Computed values

Calculations on a N-on-Zn antisite in wurtzite-derived N2SiZn with r2SCAN with HSE06 band edges yield a transition level above valence band (-1/-2) of 3.72 eV, a transition level below conduction band (-1/-2) of 1.13 eV, a transition level above valence band (-2/-3) of 4.09 eV and a transition level below conduction band (-2/-3) of 0.76 eV.

Calculations on an interstitial H atom in orthorhombic CdCsO9P3 in Pnma, No. 62 with DD-RSH-CAM yield a transition level above valence band (+1/-1) of 6.15 eV and a transition level below conduction band (+1/-1) of 3.40 eV.

Calculations on Mn on In's site in In6MoO12 in R-3 with HSE06 (remark: further charges may be stable) yield a transition level above valence band (+1/0) of 1.60 eV and a transition level below conduction band (+1/0) of 2.07 eV.

With PBE0, we obtain for the Sn–F complex (Sn_Hf–F_i) in monoclinic HfO2 in P2_1/c, No. 14 (remark: Sn_Hf–F_i(+1) can rearrange into a lower defect; Sn_Hf–F_i(+1) is lower with its parts further apart; Sn_Hf–F_i can rearrange into a lower defect) a transition level above valence band (+1/0) of 0.98 eV.

With HSE06, we obtain for La vacancy in KLaTe2 in R-3m (remark: further charges may be stable) a transition level above valence band (-1/-3) of 1.14 eV and a transition level below conduction band (-1/-3) of 1.06 eV.

Calculations on N on O's site in Ba2CaWO6 in I4/m (site 4e at 0 0 0.27) with DD-RSH-CAM (remark: further charges may be stable) yield a transition level above valence band (+3/+2) of 1.64 eV, a transition level below conduction band (+3/+2) of 3.94 eV, a transition level above valence band (+2/+1) of 2.67 eV, a transition level below conduction band (+2/+1) of 2.91 eV, a transition level above valence band (+1/-1) of 2.83 eV and a transition level below conduction band (+1/-1) of 2.75 eV.

With r2SCAN+rVV10 with HSE06 band edges, we obtain for Mo vacancy in WMoSe4 in P-3m1 (remark: further charges may be stable) a transition level above valence band (0/-1) of 0.33 eV, a transition level below conduction band (0/-1) of 1.05 eV, a transition level above valence band (-1/-4) of 0.71 eV and a transition level below conduction band (-1/-4) of 0.67 eV.

With HSE06, we obtain for O vacancy in TaVO5 in P21/c (site 4e at 0.01 0.52 0.26) (remark: further charges may be stable) a transition level above valence band (+2/+1) of 2.98 eV and a transition level below conduction band (+2/+1) of 0.62 eV.

Calculations on Pb substituting for Bi in monoclinic Bi14O36Se5 in C2, No. 5 (4c (0.24, 0, 0.82)) with r2SCAN with HSE06 band edges (remark: further charges may be stable) yield a transition level above valence band (+3/+2) of 0.66 eV, a transition level below conduction band (+3/+2) of 3.20 eV, a transition level above valence band (+2/-1) of 1.01 eV and a transition level below conduction band (+2/-1) of 2.85 eV.

With HSE06, we obtain for interstitial F in Ba4La3F17 in P1 a transition level above valence band (0/-1) of 0.99 eV and a transition level below conduction band (0/-1) of 7.28 eV.

With HSE06, we obtain for the Be–H complex (Be_B–H_i) in zinc-blende BN a transition level above valence band (0/-2) of 4.99 eV and a transition level below conduction band (0/-2) of 0.80 eV.

With HSE06, we obtain for Zn vacancy in Ba2ZnN2 in I4/mmm (remark: further charges may be stable) a transition level above valence band (+3/+2) of 0.48 eV and a transition level below conduction band (+3/+2) of 0.80 eV.

Calculations on a Si vacancy in orthorhombic Ba5N6Si2 in P2_12_12_1, No. 19 (position 4a, x/a = 0.19, y/b = 0.38, z/c = 0.15) with HSE06 yield a transition level above valence band (+4/+2) of 0.46 eV and a transition level below conduction band (+4/+2) of 2.01 eV.

Calculations on interstitial N in Ga3AlN4 in Pm with r2SCAN with HSE06 band edges (remark: further charges may be stable) yield a transition level above valence band (0/-1) of 2.38 eV and a transition level below conduction band (0/-1) of 1.34 eV.

Calculations on C on As's site in K2LiInAs2 in Cmce (site 8e at 0.25 0.4 0.25) with r2SCAN+rVV10 with HSE06 band edges yield a transition level above valence band (+1/0) of 0.06 eV, a transition level below conduction band (+1/0) of 1.36 eV, a transition level above valence band (0/-1) of 0.70 eV and a transition level below conduction band (0/-1) of 0.72 eV.

With HSE06, we obtain for an interstitial Cu atom in magnesite (CMgO3) in R-3c, No. 167 a transition level above valence band (+2/+1) of 1.12 eV, a transition level below conduction band (+2/+1) of 6.05 eV, a transition level above valence band (+1/0) of 5.49 eV, a transition level below conduction band (+1/0) of 1.67 eV, a transition level above valence band (0/-1) of 5.84 eV and a transition level below conduction band (0/-1) of 1.33 eV.

Calculations on Ti substituting for Al in tetragonal aluminum sulfide (Al2S3) in I4_1/amd, No. 141 (Wyckoff position 16h (0, 0.02, 0.67)) with DD-RSH-CAM yield a transition level above valence band (+1/0) of 0.93 eV, a transition level below conduction band (+1/0) of 2.14 eV and a transition level above valence band (0/-1) of 2.57 eV.

Calculations on the Ge–Nb complex (Ge_Zr–Nb_Zr) in monoclinic O2Zr in P2_1/c, No. 14 with PBE0 yield a transition level above valence band (+2/+1) of 0.73 eV, a transition level above valence band (+1/-1) of 3.96 eV, a transition level above valence band (-1/-2) of 4.55 eV and a transition level above valence band (-2/-3) of 5.13 eV.

With r2SCAN with HSE06 band edges, we obtain for Al substituting for Be in tetragonal As4BeGe2Zn in I-42m, No. 121 a transition level above valence band (+1/0) of 0.45 eV and a transition level below conduction band (+1/0) of 0.01 eV.

With r2SCAN with HSE06 band edges, we obtain for Hf substituting for La in triclinic lanthanum zirconium oxide (La4Zr3O12) in P1, No. 1 (position 1a, x/a = 0.56, y/b = 0.09, z/c = 0.26) a transition level above valence band (+1/0) of 4.58 eV, a transition level below conduction band (+1/0) of 0.90 eV, a transition level above valence band (0/-1) of 4.90 eV and a transition level below conduction band (0/-1) of 0.57 eV.

Calculations on the C–S complex (C_O–S_O) in β-Ga2O3 in C2/m, No. 12 with r2SCAN yield a transition level above valence band (+2/0) of 1.00 eV.

With DD-RSH-CAM, we obtain for N on O's site in LiGeBO4 in I-4 (remark: further charges may be stable) a transition level above valence band (0/-1) of 5.45 eV and a transition level below conduction band (0/-1) of 3.81 eV.

Calculations on C substituting for N in orthorhombic GeMg2N4Sn in Pmn2_1, No. 31 (site 4b, x/a = 0.23, y/b = 0.82, z/c = 0.11) with HSE06 yield a transition level above valence band (+3/+2) of 0.22 eV, a transition level below conduction band (+3/+2) of 2.51 eV, a transition level above valence band (0/-1) of 1.77 eV and a transition level below conduction band (0/-1) of 0.96 eV.

Calculations on Nb on Ti's site next to Y on Ti's site in anatase TiO2 in I41/amd with HSE06 (remark: the host may rearrange around Nb_Ti–Y_Ti(+2)) yield a transition level above valence band (+2/+1) of 0.76 eV and a transition level below conduction band (+2/+1) of 2.89 eV.